LaPtSi [I4$_1$md, no. 109] | DFT (LDA) | DOS near E$_F$ (about ±0.2 eV): 0.661 states/eV per atom
Sr$_5$In [C2/m, no. 12] | DFT-r2SCAN | heat of formation: -0.2 eV per atom
GeSi$_2$S$_6$ [C2/c, no. 15], free holes | r2SCAN+SOC | thermopower at 600 K for a doping level of 1e+18 cm⁻³: 640 uV/K | thermopower at 600 K for a doping level of 1e+19 cm⁻³: 442 uV/K | thermopower at 600 K for a doping level of 1e+20 cm⁻³: 250 uV/K | thermopower at 600 K for a doping level of 1e+21 cm⁻³: 88 uV/K
YNiGe$_2$ [Cmcm, no. 63] | DFT-r2SCAN | ρ: 6.91 g cm⁻³ | E$_{compound}$ − E$_{competing}$ phases: -16 meV/atom | atomization energy per atom: 4.87 eV per atom | total DOS at the Fermi energy: 0.39 per eV per atom
wurtzite beryllium monoxide [P6$_3$mc, no. 186], boron atom occupying a beryllium lattice site paired with a fluorine atom occupying an oxygen lattice site | DFT-r2SCAN (remark: B_Be–F_O(-3) can rearrange into a lower defect; B_Be–F_O(-4) can rearrange into a lower defect; B_Be–F_O(-4) may not be converged; B_Be–F_O can rearrange into a lower defect) | charge-state transition level (3-/4-) referenced to the VBM: 7.95 eV
BaMgAu$_4$Zn$_2$ [R$\bar{3}$m, no. 166] | DFT-r2SCAN | average QTAIM atomic volume of Ba: 27.7 Å³ | average QTAIM atomic volume of Mg: 5.6 Å³ | average QTAIM atomic volume of Au: 26.6 Å³ | average QTAIM atomic volume of Zn: 14.4 Å³
Ba$_8$Bi$_4$OF$_2$ [I4/mmm, no. 139] | r2SCAN+SOC (remark: The undoped crystal's own electrons and holes change the coefficient by 10 μV/K or more up to 10¹⁹ per cm³ at 300 K, up to 10¹⁹ at 600 K and up to 10²⁰ at 900 K, and the second set's often at heavier doping and lower temperature too. Those values hang on the gap, and on giving electrons and holes the same relaxation time. r2SCAN usually makes a gap too narrow. HSE06 gives these bands a gap of 0.38 eV) | a-axis electrical conductivity per relaxation time σ/τ of the undoped material at 300 K: 1.2 ×10¹⁸ per Ω m s | a-axis electrical conductivity per relaxation time σ/τ of the undoped material at 600 K: 3.2 ×10¹⁸ per Ω m s | a-axis electrical conductivity per relaxation time σ/τ of the undoped material at 900 K: 5.4 ×10¹⁸ per Ω m s
Pd$_3$Sn$_2$Sb [Cmcm, no. 63] | DFT-r2SCAN | average partial charge on palladium by Bader partitioning: -0.56 e | average partial charge on tin by Bader partitioning: 0.64 e | average partial charge on antimony by Bader partitioning: 0.39 e
RbLiZn$_2$O$_3$ [P4$_2$/mnm, no. 136] | DFT-r2SCAN | density-of-states mass of conduction electrons: 0.34 m_0 | N$_c$ at 300 K: 5e+18 cm⁻³ | gap to the next-higher conduction band: 1.24 eV | m$_h$*: 3.9 m_0 | hole density-of-states effective mass: 6.1 m_0 | N$_v$ at 300 K: 3.7e+20 cm⁻³
(100)-oriented LiIn$_3$ surface [Pnma, no. 62] | DFT-r2SCAN | WF: 3.7 eV
Y$_3$AuGe$_3$ [C2/m, no. 12] | DFT-r2SCAN | number of electrons in occupied 4d states per Y atom: 2.1 | centre of gravity of the occupied Y 4d states with respect to the Fermi energy: -2.40 eV | number of electrons in occupied 5d states per Au atom: 9.5 | centre of gravity of the occupied Au 5d states with respect to the Fermi energy: -5.67 eV | number of electrons in occupied 4s states per Ge atom: 1.4 | centre of gravity of the occupied Ge 4s states with respect to the Fermi energy: -9.00 eV
Li$_4$Sr$_3$Si$_2$N$_6$ [C2/m, no. 12] | DFT-r2SCAN | electric field gradient V$_{zz}$ at Li: 0.27 ×10²¹ V/m² | lithium electric field gradient (EFG) asymmetry parameter: 0.28 | Li quadrupolar coupling constant C$_Q$ (absolute value): 0.265 MHz | highest Li NQR frequency: 0.134 MHz | electric field gradient V$_{zz}$ at Si: 3.93 ×10²¹ V/m² | silicon electric field gradient (EFG) asymmetry parameter: 0.79
Ba$_4$PBiO [I4mm, no. 107], [100]–[001] shear strain: +0.75% | DFT-HSE06 | calculated E$_g$^dir: 1.118 eV | strain energy: 0.103 meV/atom | shear stress: 0.126 GPa
Hf$_2$Rh$_2$Ag [P4/mbm, no. 127] | DFT-r2SCAN | 400–700 nm absorption cross section per volume of a sphere in water in the small-particle limit: 16 μm²/μm³ | 700–1350 nm absorption cross section per volume of a sphere in water in the small-particle limit: 6.7 μm²/μm³
Ge/AlAsP (P fraction 0.8125), strained to Si$_{0.0625}$Ge$_{0.9375}$ (110) | HSE06+SOC (remark: this method failed a lab check: barrier for electrons) | CBM of AlAs$_{0.1875}$P$_{0.8125}$ relative to Ge: -0.220 eV
RhSbSe [P2$_1$3, no. 198] | DFT-r2SCAN | Fröhlich α for holes: 0.15 | Fröhlich coupling constant α$_e$: 0.40
(101)-oriented iron disilicide surface [P4/mmm, no. 123] | DFT-r2SCAN | γ$_{surf}$: 1.7 J/m²
(001)-oriented DyCuW$_2$O$_8$ surface [P$\bar{1}$, no. 2], terminated by a half-occupied layer of Cu, with O beneath, from the bulk band edges | DFT-HSE06 (remark: 4f levels left out) | conduction band minimum below the vacuum level: 4.6 eV
(10$\bar{1}$)-oriented lanthanum monosilicate surface [P2$_1$/c, no. 14] | DFT-r2SCAN | γ$_{surf}$: 0.8 J/m²
hexagonal lanthanum sesquioxide [P$\bar{3}$m1, no. 164], interstitial oxygen | r2SCAN with HSE06 band edges | charge-state transition level (0/2-) referenced to the VBM: 2.10 eV | charge-state transition level (0/2-) under the CBM: 3.19 eV
MnAgZn6 [P4/mmm] | DFT-r2SCAN | ε$_1$ at 633 nm: -14 | optical dielectric constant (imaginary part, 633 nm): 23
Nb$_2$Cr$_2$C$_3$ [P4/mmm, no. 123] | DFT-r2SCAN | G: 159 GPa | Young's modulus: 388 GPa
ZrO$_2$–HfO$_2$–La$_2$O$_3$ glass (64.6 mol% ZrO$_2$, 32.8 mol% HfO$_2$, 2.6 mol% La$_2$O$_3$) | r2SCAN+rVV10 (remark: a learned potential made the glass; this method failed its lab check; its conductivities tend to be low) | thermal conductivity at 100 K from Allen-Feldman theory: 0.450 W/mK | thermal conductivity at 150 K from Allen-Feldman theory: 0.634 W/mK | thermal conductivity at 200 K from Allen-Feldman theory: 0.768 W/mK | thermal conductivity at 250 K from Allen-Feldman theory: 0.863 W/mK | thermal conductivity at 400 K from Allen-Feldman theory: 1.01 W/mK | thermal conductivity at 500 K from Allen-Feldman theory: 1.06 W/mK
SrSc4Al5 [P4/mmm] | DFT-r2SCAN | orbital-resolved DOS at E$_F$ for Sr 4d (eV⁻¹ per Sr atom): 0.40 | orbital-resolved DOS at E$_F$ for Sc 3d (eV⁻¹ per Sc atom): 0.61 | orbital-resolved DOS at E$_F$ for Al 3p (eV⁻¹ per Al atom): 0.16
ferroelectric orthorhombic hafnium(IV) oxide, nickel interstitial defect | DFT-HSE06 | charge-state transition level (4+/3+) referenced to the VBM: 0.25 eV | charge-state transition level (4+/3+) under the CBM: 5.83 eV | charge-state transition level (3+/2+) referenced to the VBM: 0.69 eV | charge-state transition level (3+/2+) under the CBM: 5.40 eV | charge-state transition level (2+/+) referenced to the VBM: 2.80 eV | charge-state transition level (2+/+) under the CBM: 3.28 eV
Ag$_2$Ir$_5$ [I4/mmm, no. 139], using the Ag$_2$Cu$_5$ cell parameters | DFT-HSE06 | DOS near E$_F$ (about ±0.2 eV): 0.551 states/eV per atom
LaEr$_3$S$_6$ [P2$_1$/m, no. 11] | DFT-r2SCAN | low-frequency dielectric constant: 16
FrRb2Au3Sb2 [R-3m] | r2SCAN+rVV10 shifted to the HSE06 gap | calculated offset of the absorption onset above the band gap: 0.27 eV | direct optical absorption onset E$_{onset}$ at 10 μm⁻¹: 2.23 eV | direct absorption coefficient at 589 nm: 4.2 per μm | theoretical maximum power conversion efficiency of a 0.5 μm thick solar cell from direct absorption: 23.3 %
CoSc$_2$IrO$_8$ [Cmmm, no. 65] | DFT-HSE06 | calculated minimum direct band gap: 0.48 eV
C$_{22}$H$_{28}$N$_2$O$_2$S$_2$ [C2, no. 5] | r2SCAN+rVV10 | heat of formation: -0.1 eV per atom
HfSnGe2O7 [C2] | DFT-r2SCAN (remark: has imaginary modes) | ε$_{inf}$: 4.14 | n: 2.03 | Δn: 0.085 | normal-incidence reflectivity from ε$_∞$: 0.116 | optical polarizability: 18.2 Å³ per formula unit | ω$_{LO}$,max: 909 cm^-1
ordered CdTe$_{0.75}$Se$_{0.25}$ [Pmm2, no. 25], interstitial selenium | r2SCAN+rVV10 with HSE06 band edges | charge-state transition level (+/0) referenced to the VBM: 0.03 eV | charge-state transition level (+/0) under the CBM: 1.36 eV